## W2MoS3Se3 (space group Cm, monoclinic), 2D form, 1-layer
MACE-MPA-0+D3(BJ) (machine-learned potential) results
cleaving energy: 0.52 J m-2

## TiNbCo6 (space group P-6m2)
PBE results
formation energy per atom: -0.17 eV/atom

## Pt2Si (space group I4/mmm, tetragonal)
r²SCAN+rVV10 results
total magnetic moment per atom: 0.00 Bohr magnetons per atom

## NiPS3 (space group C2/m, monoclinic)
r²SCAN+rVV10 results
ρ_calc: 3.33 g cm⁻³
energy relative to the most stable decomposition products: -63 meV atom⁻¹
cohesive energy: 3.97 eV/atom

## CsCl-type CsBr (space group Pm-3m), at 8 GPa
PBEsol results
conduction-band effective mass: 0.43 mₑ

## AgNi2O4 (space group P2/m, monoclinic)
r2SCAN results
average volume per atom: 11.8 A^3/atom

## 19H-SiC
HSE06@PBE results
calculated VBM–CBM gap: 2.92 eV
expt.: SiC (4H, P63mc): band gap 3.26 eV (300 K)

## NOCl2 (space group P2_1, monoclinic)
r²SCAN+D4 results
total magnetic moment per atom: 0.00 Bohr magnetons per atom

## Li5MnN4 (space group Pmmn)
PBE results
ρ_calc: 2.42 g cm⁻³
energy relative to the most stable decomposition products: -31 meV atom⁻¹
cohesive energy: 3.84 eV/atom

## stannite Cu2HgGeTe4 (space group I-42m)
HSE06 results
average volume per atom: 28.8 A^3/atom

## Ag2MnSnTe4 (space group I-42m, tetragonal)
r2SCAN results
formation energy per atom: -0.27 eV/atom

## LiPbF3 (space group Pm-3m), on the lattice of LiBaF3
HSE06 results
calculated lowest direct band-gap energy E_dir: 5.207 eV

## Ti2CSn MAX phase (space group P6_3/mmc, hexagonal), uniaxial strain ∥ [0001]: +2%
LDA results
average volume per atom: 14.4 A^3/atom

## Y3UOs4 (space group Im-3m)
PBE results
ρ_calc: 13.36 g cm⁻³
energy relative to the most stable decomposition products: 169 meV atom⁻¹
cohesive energy: 6.64 eV/atom
total DOS at the Fermi energy: 0.49 per eV per atom

## LiBiCr2O8 (space group P3), no spin
r²SCAN+rVV10 results
ρ_calc: 3.03 g cm⁻³
cohesive energy: 4.61 eV/atom

## Ti2Mo2CN (space group I-4m2, tetragonal)
PBE results
formation energy per atom: -0.61 eV/atom